Simulation summary

r2SCAN predicts that the (150) surface of Zr3SnC (space group Cmcm) has a surface energy of 1.78 J/m². r2SCAN predicts that SrGeOSe2 (space group P212121) has an elastic constant (C11) of 36.8 GPa, an elastic constant (C12) of 12.5 GPa, an elastic constant (C13) of 14.4 GPa, an elastic constant (C22) of 62.8 GPa, an elastic constant (C23) of 17.6 GPa and an elastic constant (C33) of 41.4 GPa. PBEsol predicts that AlInCu2OSe3 (space group P1) has a lowest optical phonon at the zone centre (negative if imaginary) of 43.99 cm⁻¹. r2SCAN+U predicts that TaAm2CrO6 (space group C2/m) has a nearest neighbours (Cr–O) of 1.99 Å, a nearest neighbours (Ta–O) of 2.00 Å and a nearest neighbours (Am–O) of 2.49 Å. r2SCAN+rVV10 predicts that Mo7PdSe16 (space group P1) has a volume of 21.0 Å³ per atom. HSE06 gives Cu2CaSiTe3S (space group Cm) a theoretical band gap of 1.76 eV. r2SCAN+rVV10 predicts that AlSrSi5O2N7 (space group P1) has a density of 3.30 g/cm³, an energy above competing phases of 30 meV/atom and a cohesive energy of 6.11 eV/atom. r2SCAN+rVV10 gives SnCdRbCsCl6 (space group R3) a hole mass (harmonic mean over directions) of 0.676 m_e. r2SCAN gives VFeTlS3 (space group P21/m) a band centre from the valence band top (filled shells, V 3d) of -1.92 eV, an electrons per atom (filled shells, S 3p) of 4.7 and a band centre from the valence band top (filled shells, S 3p) of -3.57 eV. r2SCAN+rVV10 gives Bi2Sc3Se (space group C2/m) an energy of formation of -1.15 eV per atom. PBE0 predicts that a substitutional phosphorus impurity at the arsenic site (site 4 of 4) in AlGa6As7 (space group I-4m2) (1 out of 14) has a theoretical widest gap near the Fermi level of 2.137 eV and a theoretical gap between filled and empty levels of 2.137 eV. BEEF-vdW predicts that PbAg2SeTe2 (space group Cmc21) (with the lattice vectors of Ag2SnSeTe2) has a density of states within about 0.4 eV of the Fermi level of 0.518 states/eV per atom. r2SCAN+rVV10 predicts that AlAs3S5Cl4 (space group P21/m) has an energy above hull of 0.0 meV/atom, a cohesive energy of 3.34 eV/atom and a density of 2.70 g/cm³. Experimentally, AlAs3S5Cl4 (phase not stated) has a density of 2.64 g/cm³ (single crystal, calculated from X-ray cell). r2SCAN+rVV10 predicts that ordered MgTe0.75S0.25 (space group Pmn21) has an electron mass (along c) of 0.22 m_e, an electron mass (along a) of 0.23 m_e and an electron mass (along b) of 0.24 m_e. r2SCAN gives TlNdAg2S3 (space group Pnma) (remark: 4f levels left out) a theoretical band gap of 1.78 eV. r2SCAN gives NiWP2 (space group P63/mmc) an electron phonon coupling lambda of 0.28, a three lowest branches share of lambda of 49 %, a superconducting temperature of 0.00 K, a superconducting temperature anisotropic of 0.00 K, a Sommerfeld coefficient with phonon enhancement of 2.8 mJ/(K² mol of formula units) and a states of both spins at Fermi level of 0.23 per eV per atom.